Simulation summary

DFT (PBE) gives BaAg$_2$S$_2$ (space group P$\bar{3}$m1) a unit cell volume of 122.9 Å³, a number of formula units Z of 1 and a volume per atom of 24.57 Å³.
DFT (PBEsol) predicts that Mn$_2$IrCo$_2$CuAl$_2$ (space group P$\bar{4}$m2) has a unit-cell volume (8 atoms) of 97.01 Å³.
r2SCAN+rVV10 predicts that NbBr$_2$Cl$_2$ (space group Immm) has a unit cell volume of 532.8 Å³, a number of formula units Z of 4 and a volume per atom of 26.64 Å³.
MS1 gives Au3Pd (space group I4/mmm) a cell volume V (8 atoms) of 130.1 Å³ and a volume per atom of 16.26 Å³.
MACE-MPA-0 (machine-learned potential) gives MgTa$_5$O$_{12}$ (space group C2) (remark: doubtful: it relaxed to a cell whose proportions differ from the given one's by over 8%) a volume of the unit cell (Z = 2) of 496.2 Å³.
rVV10 predicts that MoSnS$_3$Se (space group Pm) has a unit-cell volume (6 atoms) of 135.3 Å³.
PET-OMat-S (machine-learned potential) predicts that NbPd$_2$ (space group C2/m) has a conventional cell volume of 95.93 Å³ and a number of atoms in the cell of 6.
DFT (PBEsol) predicts that La2PdNiSi4 (space group Amm2) has a conventional cell volume (Z = 2) of 296.3 Å³.
DFT (r2SCAN) predicts that Mg$_2$Pd$_2$Ga$_3$ (space group C2/m) has a unit cell volume of 237.3 Å³, a number of formula units Z of 2 and a volume per atom of 16.95 Å³.
DFT (r2SCAN) predicts that AgAu$_5$In (space group Cm) has a cell volume V of 251.7 Å³ and a number of atoms in the cell of 14.
DFT (PBEsol) predicts that Fe$_2$NiZn (space group P4/mmm) has a unit cell volume of 45.57 Å³ and a number of formula units Z of 1.
DFT (r2SCAN) gives Ca2Au6Al3 (space group R-3c) a cell volume (hexagonal axes) of 1298 Å³ and a number of formula units Z of 6.
PET-MAD-S 1.6 (machine-learned potential) predicts that TeMoO$_6$ (space group P4mm) has a unit cell volume of 109.7 Å³ and a number of formula units Z of 1.
DFT (PBEsol) predicts that SiPb (space group I-4m2) has a cell volume V of 97.22 Å³, a number of formula units Z of 2 and a volume per atom of 24.30 Å³.
DFT (r2SCAN) predicts that Pd$_3$InCu$_2$ (space group P$\bar{3}$m1) has a unit cell volume of 90.32 Å³, a number of atoms in the cell of 6 and a volume per atom of 15.05 Å³.
DFT (LDA) predicts that Sn$_2$GeSi$_3$N$_8$ (space group Pm) has a volume of the unit cell (14 atoms) of 170.3 Å³.
PET-OMat-S (machine-learned potential) gives ScAuSnS$_3$ (space group Cmcm) a cell volume V of 552.7 Å³ and a number of atoms in the cell of 24.
hybrid DFT (HSE06) predicts that ZnGeO$_3$ (space group C2/c) has a cell volume V (40 atoms) of 486.8 Å³ and a volume per atom of 12.17 Å³.
hybrid DFT (HSE06) predicts that Zn$_2$SnSiAs$_4$ (space group I$\bar{4}$) has a volume of the conventional unit cell of 376.7 Å³, a number of atoms in the cell of 16 and a volume per atom of 23.55 Å³.
HSE06+D3 gives YBrCl$_2$ (space group P1) a cell volume V of 266.0 Å³ and a number of atoms in the cell of 8.
DFT (LDA) gives PbSnS$_2$ (space group P4/mmm) a unit-cell volume (Z = 1) of 96.73 Å³ and a volume per atom of 24.18 Å³.
DFT (r2SCAN) gives KCa$_9$ (space group R$\bar{3}$m) a cell volume (hexagonal axes, Z = 3) of 1353 Å³ and a volume per atom of 45.10 Å³.
BEEF-vdW predicts that BeHgZnCdS4 (space group Cm) has a cell volume V (Z = 2) of 347.1 Å³.
DFT (r2SCAN) predicts that CoRu$_2$Zn (space group P$\bar{6}$m2) has a volume of the conventional unit cell (4 atoms) of 51.72 Å³.